First-principles data

When mobile electrons in trigonal BaSr2Sb2 (P-3m1, No. 164) is calculated with r²SCAN + spin-orbit coupling, the Seebeck coefficient at 300 K and a carrier concentration of 1e+18 cm⁻³ is -535 μV K⁻¹, the Seebeck coefficient at 300 K and a carrier concentration of 1e+19 cm⁻³ is -338 μV K⁻¹, the Seebeck coefficient at 300 K and a carrier concentration of 1e+20 cm⁻³ is -158 μV K⁻¹ and the Seebeck coefficient at 300 K and a carrier concentration of 1e+21 cm⁻³ is -54 μV K⁻¹.

We ran DFT-PBEsol on monoclinic In4NSbPAs (Cm, No. 8) (uniaxial [010] strain of +1.5%) and found that its lowest ω_opt(Γ) (< 0 if imaginary) is 37.19 cm^-1.

We ran r²SCAN+rVV10 on SbSe2 (Cmc21) and found that its incompressibility is 30 GPa.

We ran DFT (r2SCAN) on NH4Zr2(PO4)3 (R3c) and found that its average electron effective mass is 5.60 m0.

When BeCdSe2 (P-4m2) (+1% biaxial strain in the (001) plane) is calculated with DFT (r2SCAN), the E(ε) − E(0) is 0.990 meV atom⁻¹ and the ⟨σ_∥⟩ (tension positive) is 0.774 GPa.

We ran DFT-PBEsol on trigonal NbMoSi2 (P3m1, No. 156) (at the lattice parameters of NbMoAs2) and found that its avg. NN distance r_NN is 2.550 Å and its ⟨d_NN⟩ (Si site, 6-fold coordination) is 2.573 Å.

When orthorhombic ordered MnGaAl0.5In0.5 (Pmm2, No. 25) (Pmm2 configuration, 0% heteroatomic pairs) is calculated with DFT-PBEsol, the electronic DOS in a window of about ±0.4 eV centered on the Fermi energy is 0.579 states/eV per atom, the spin polarization near the Fermi level is -5.51 %, the maximum site-projected spin moment is 1.606 Bohr magnetons and the energy relative to the Amm2 ordering is -5.048 meV atom⁻¹.

When monoclinic Sr5Pd2Zn5 (C2/m, No. 12) is calculated with DFT (r2SCAN), the distance between the nearest palladium and zinc atoms is 2.56 Å, the NN Zn–Zn separation is 2.82 Å, the distance between the nearest strontium and palladium atoms is 3.17 Å and the distance between the nearest strontium and zinc atoms is 3.21 Å.

We ran DFT (r2SCAN) on ScZrCo2Al (Imm2) and found that its Al 3p orbital occupancy per atom is 2.6 and its DOS-weighted average of E − E_F over occupied Al 3p states is -2.81 eV.

We ran DFT (r2SCAN) on rhombohedral Ra2EuB6O12 (R-3, No. 148) and found that its N(E_F) is 0.047 per eV per atom.

When trigonal Ba3CuFe2O9 (P-3m1, No. 164) is calculated with r²SCAN+U, the elastic stiffness C11 is 254 GPa, the elastic stiffness C12 is 93.8 GPa, the elastic stiffness C13 is 73.9 GPa, the elastic stiffness C33 is 270 GPa, the elastic stiffness C44 is 56.2 GPa and the elastic stiffness C14 is 26.3 GPa.

We ran DFT (r2SCAN) on Zr2Pd9Te (P4/mmm) and found that its unscreened Drude plasma energy is 3.24 eV, its lowest principal unscreened plasma frequency is 2.01 eV, its solar absorptance of an opaque sample is 45 %, its daylight transmittance of a 10 nm film is 12 %, its width of the photon-energy range with hyperbolic dispersion is 0.01 eV and its average imaginary part of the interband relative permittivity (800–2500 nm) is 24.